Ge1 Ni1 Ru1 (P4/nmm)
functional: SevenNet-0 (machine-learned potential)
volume of the unit cell (6 atoms): 80.45 Å³

Li2 Nb1 O6 Ta1 (P4/m)
functional: RPBE
volume of the unit cell (10 atoms): 117.5 Å³
volume per atom: 11.75 Å³

Ge1 Ti1 (F$\bar{4}$3m)
functional: PBE
volume of the unit cell (8 atoms): 199.9 Å³

Al1 As4 B1 Ga6 N4 (P1)
functional: r2SCAN
volume of the unit cell (16 atoms): 248.9 Å³
volume per atom: 15.55 Å³

PbGe5 (P3m1)
functional: MACE-MPA-0 (machine-learned potential)
volume of the unit cell (Z = 1): 156.7 Å³
volume per atom: 26.12 Å³

As5 In4 Y1 (I$\bar{4}$m2)
functional: PBEsol
volume of the unit cell (20 atoms): 583.0 Å³
volume per atom: 29.15 Å³

K12Ir4O17 (Pmm2)
functional: r2SCAN
volume of the unit cell (33 atoms): 584.4 Å³

Pt1 Se2 Te4 Ti2 (P3m1)
functional: rev-vdW-DF2
volume of the unit cell (Z = 1): 226.4 Å³
volume per atom: 25.15 Å³

C2 Si1 Ta1 (P6$_{3}$mc)
functional: PBEsol
volume of the unit cell: 97.57 Å³
number of formula units Z: 2

Ni5 Pd1 Se8 (F$\bar{4}$3m)
functional: MACE-MPA-0 (machine-learned potential)
volume of the unit cell (Z = 4): 1041 Å³

Cd1 K4 P2 (R$\bar{3}$m)
functional: r2SCAN
volume of the unit cell (hexagonal axes): 757.8 Å³
number of formula units Z: 3

As1 Nb1 P1 Ta1 (Imm2)
functional: PBE
volume of the unit cell: 134.3 Å³
number of atoms in the cell: 8

bcc Cu
functional: PBEsol
volume of the unit cell (2 atoms): 22.79 Å³

Br5 Hg3 I1 (P31m)
functional: r2SCAN+rVV10
volume of the unit cell (9 atoms): 274.8 Å³

Al8 Co1 Ga4 La2 Pt1 (I4/mmm)
functional: r2SCAN
volume of the unit cell: 588.5 Å³
number of formula units Z: 2

Ir2 Ni37 O40 (P$\bar{1}$)
functional: r2SCAN+U
volume of the unit cell (79 atoms): 738.6 Å³

MgSnSe2 (P4/mmm)
functional: MACE-MPA-0 (machine-learned potential)
volume of the unit cell: 98.79 Å³
number of atoms in the cell: 4

Ag1 Cu1 S1 (Cmcm)
functional: r2SCAN
volume of the unit cell: 220.1 Å³
number of formula units Z: 4

Cu2 Ge1 Mg1 Te4 (I$\bar{4}$)
functional: PBEsol
volume of the unit cell: 446.7 Å³
number of atoms in the cell: 16

Cu3 K1 Na2 Te3 (P$\bar{6}$m2)
functional: r2SCAN
volume of the unit cell (Z = 1): 228.8 Å³

Ca1 Cr1 O6 Si2 (Pbca)
functional: r2SCAN+U
volume of the unit cell (80 atoms): 989.6 Å³
volume per atom: 12.37 Å³

LuAl3Se6 (P-31c)
functional: r2SCAN+rVV10
volume of the unit cell: 676.6 Å³
number of atoms in the cell: 20

zircon-type ScPO4 (I41/amd)
functional: PBE
volume of the unit cell: 259.2 Å³
number of formula units Z: 4

CaCu2SnGeTe4 (P1)
functional: r2SCAN+rVV10
volume of the unit cell: 498.2 Å³
number of formula units Z: 2

La3 Pd12 S16 Th1 (Fm$\bar{3}$)
functional: r2SCAN
volume of the unit cell (128 atoms): 2474 Å³

Ge4 Si1 Sn1 (Imm2)
functional: PBE
volume of the unit cell: 305.1 Å³
number of atoms in the cell: 12
volume per atom: 25.43 Å³

Br2 Li4 O1 (I4/mmm)
functional: PBEsol
volume of the unit cell: 205.3 Å³
number of formula units Z: 2

Ba1 Ca1 Sb1 (P4/nmm)
functional: LDA
volume of the unit cell (6 atoms): 204.9 Å³

Mn1 Se1 (P6$_{3}$/mmc)
functional: revTPSS
volume of the unit cell (Z = 2): 75.33 Å³
volume per atom: 18.83 Å³

Nb1 Se8 W3 (Pmm2)
functional: r2SCAN+D3(BJ)
volume of the unit cell (Z = 1): 250.1 Å³
volume per atom: 20.84 Å³

Ga1 In1 O4 Zn1 (R3m)
functional: PET-OMAD-S (machine-learned potential)
volume of the unit cell (hexagonal axes): 245.6 Å³
number of formula units Z: 3

SnHf6Ge7 (C2/m)
functional: PET-OMat-S (machine-learned potential)
remark: doubtful: it relaxed to a cell whose proportions differ from the given one's by over 8%
volume of the unit cell (28 atoms): 544.7 Å³